With GGA-PBEsol, we obtain for the calcium manganese oxide CaMn2O5 (space group Pmmn, no. 59) (lattice parameters set to CaV2O5 values) a net magnetization of 0.73 μ_B/atom.
Calculations on the Y-Ni-Pt-Ga compound Y2Ni3PtGa2 (space group P3m1, no. 156) with r²SCAN yield a bare intraband plasma frequency ħω_p of 4.78 eV, a minimum Drude plasma frequency over polarization directions of 3.60 eV, a lowest plasmon energy of 13.84 eV, a Q_LSP (−ε′/ε″) at 633 nm of 0.42, a total solar absorptance of an opaque surface of 38 % and a daylight transmittance of a 10 nm film of 35 %.